First-principles data

- BaCu2GeS4 in P3121, (10-12) surface, ending in CuS2 over Ge: DFT (r2SCAN) computed gap at face 1.46 eV
- cubic CdS(110)/monoclinic Cu2SiS3(010) heterojunction: r2SCAN+rVV10 with HSE06 band edges valence offset (film less substrate) -1.11 eV, conduction offset (film less substrate) -1.50 eV
- lanthanum iridium palladium telluride La4IrPdTe2 in P2/m: r2SCAN+rVV10 hydrostatic bulk modulus 62.2 GPa
- In2Al3P5 in R3m: TPSS hole mass (harmonic mean over directions) 0.327 m_e
- SrMgAu5 intermetallic in I-4m2: DFT (r2SCAN) quadrupole coupling size (Mg) 6.02 MHz, highest NQR line (Mg) 1.80 MHz
- Sr2Ca2MgCdP4 in Cm, uniaxial [100] strain of +1%: hybrid DFT (HSE06) computed band gap 1.83 eV
- C12H33F12N6NaO12Si2 in P-1: r2SCAN+rVV10 mean Bader basin volume (Na) 7.7 Å³, mean Bader basin volume (Si) 2.3 Å³, mean Bader basin volume (C) 6.3 Å³, mean Bader basin volume (O) 16.5 Å³, mean Bader basin volume (N) 11.8 Å³, mean Bader basin volume (H) 3.5 Å³
- Sr2BaAl intermetallic in P4mm: HISS volume 46.0 Å³/atom
- ZnMnSn2O6 in R3: r2SCAN+U hole mass (in the ab plane) 10 m_e, hole mass (along c) 6.6 m_e
- Al3AsTe3 in Cm: DFT (r2SCAN) powder d 35.9 pm/V, largest d with pump and harmonic polarised alike 58.5 pm/V, Miller ratio 0.116 pm/V
- actinium nickel germanide AcNiGe in P4/nmm: DFT (PBEsol) energy of formation -0.62 eV/atom
- C12H12CdO6 in C2/c: r2SCAN+rVV10 mean Bader charge (Cd) 1.39 e, mean Bader charge (H) 0.26 e, mean Bader charge (C) 0.25 e, mean Bader charge (O) -1.26 e